Computed values

## tetragonal HfVRh₆ (P4/mmm, #123)
r2SCAN results
energy above hull: 12 meV/atom
cohesive energy: 6.05 eV/atom
states at Fermi level: 0.60 per eV per atom
unenhanced Sommerfeld coefficient: 11.20 mJ/(mol K²)
density: 12.35 g/cm³
formation energy with spin-orbit coupling: -0.589 eV/atom

## tetragonal Sr₂MnRuO₆ (I4/m, #87)
r2SCAN+U results
energy above hull: 0.0 meV/atom
states at Fermi level: 0.07 per eV per atom
unenhanced Sommerfeld coefficient: 1.6 mJ/(mol K²)
density: 5.91 g/cm³

## tetragonal NbTiPt₆ (P4/mmm, #123)
PBEsol+DMFT results
electronic heat capacity coefficient γ: 23.664 mJ/(mol K²)

## HoVO4 (I41/amd)
r2SCAN results
isochoric heat capacity (50 K): 18.6 J/(mol K)
isochoric heat capacity (100 K): 51.0 J/(mol K)
isochoric heat capacity (200 K): 90.6 J/(mol K)
isochoric heat capacity (298 K): 111.0 J/(mol K)
isochoric heat capacity (600 K): 135.6 J/(mol K)
isochoric heat capacity (1000 K): 144.0 J/(mol K)